When CrTe2F [R-3m, No. 166] is calculated with r2SCAN+rVV10, the unit cell volume (hexagonal axes) is 311.6 Å³ and the number of formula units Z is 3.
When Zn2SeTe [P3m1, No. 156] is calculated with SevenNet-0 (machine-learned potential), the conventional cell volume is 106.4 Å³ and the number of formula units Z is 1.
When Cu8PdO9 (copper palladium oxide) [C2/c, No. 15] is calculated with hybrid DFT (HSE06), the unit cell volume is 794.2 Å³ and the number of atoms in the cell is 72.
We ran PET-OMat-S (machine-learned potential) on Sc2AlN3 (scandium aluminum nitride) [P-3m1, No. 164] and found that its unit cell volume (Z = 2) is 126.0 Å³.
When PbH4 [Cmcm] is calculated with DFT (LDA), the conventional cell volume (Z = 4) is 212.9 Å³.
We ran r2SCAN+rVV10 on Ca4SbBr5 [P2/m] and found that its unit-cell volume is 319.6 Å³ and its number of formula units Z is 1.
We ran DFT (r2SCAN) on inverse perovskite Ba3PbO [Pm-3m] and found that its unit-cell volume is 167.3 Å³ and its number of formula units Z is 1.
When the Eu-Hg-Cd compound EuHg2Cd2 [P4_2/mnm, No. 136] is calculated with PBE+U, the volume of the unit cell (Z = 4) is 546.4 Å³.
When B27-titanium monoboride is calculated with optB86b-vdW, the unit cell volume (Z = 4) is 84.32 Å³.
We ran HSE06+D3 on GeSi11C12 [P31m, No. 157] and found that its cell volume is 488.6 Å³ and its number of atoms in the cell is 48.
When NaCl-type cadmium sulfide is calculated with PBE+D3, the cell volume is 161.1 Å³, the number of atoms in the cell is 8 and the volume per atom is 20.14 Å³.
When the Ti-W-Rh-Ga compound TiWRhGa [Imm2, No. 44] is calculated with DFT-PBEsol, the cell volume is 116.3 Å³ and the number of formula units Z is 2.